First-principles data

B₂NSb, freestanding sheet, isotropic in-plane strain of +0.75%; PET-MAD-S 1.6 (machine-learned potential) (remark: without LO-TO splitting); highest phonon wavenumber at q = 0 (without LO–TO splitting) 1143 cm-1
Sn₅Te₄Se [I4/mmm, No. 139]; r2SCAN+rVV10; lightness in the CIE L*a*b* color space 88; colour parameter a* 1; CIELAB b* 3; C* (CIELAB color) 3
SrCa₂Te₃ [Immm, No. 71]; r2SCAN+rVV10; electron effective mass along the a axis 0.36 m0; me*[001] 0.37 m0; me* along b 0.37 m0
WVGe₂Si₂ [Amm2, No. 38]; DFT (PBEsol); frequency of the lowest Γ-point optical mode (negative values denote imaginary frequencies) 137.4 cm-1; λ 0.194; conduction-electron mean free path at 300 K 11.28 nm
corundum (Al₂O₃), Ta dopant on an Al site; r2SCAN with HSE06 band edges; zero-phonon transition energy for hole capture by the q = +1 defect 4.52 eV; Franck-Condon shift dFC for capture of a hole by a center of charge +1 1.19 eV; mean phonon energy of the q → q + 1 hole-capture transition with q = +1 93 meV; Huang–Rhys factor (lower bound) for hole capture in the +1 charge state 12.8; classical hole capture barrier from the configuration coordinate diagram (initial charge +1) 2.34 eV; peak photon energy emitted if hole capture by the +1 charge state is radiative 3.34 eV
Lu₂Ru₁.₇₅Sn₀.₂₅O₇ [Fd-3m, No. 227], randomly mixed alloy; r2SCAN meta-GGA; energy of mixing 3.8 meV atom⁻¹; interaction parameter of mixing Ω_mix 0.192 eV per shared site; net spin magnetic moment per atom 0.00 μB/atom; crystal density 8.66 g cm⁻³; relative volume deviation from Vegard's law 0.0 %
InGaO3 [P61], -2% uniaxial strain along [0001]; DFT (PBEsol); energy relative to the unstrained structure 1.554 meV atom⁻¹; uniaxial stress σ (positive in tension) -1.435 GPa
Rb₃ZrS₃ [C2/m, No. 12]; r2SCAN+rVV10; Zr-site Vzz -7.61 ×10²¹ V/m²; asymmetry parameter of the electric field gradient at Zr 0.54; magnitude of the Zr quadrupole coupling constant 32.4 MHz; highest Zr NQR frequency 9.24 MHz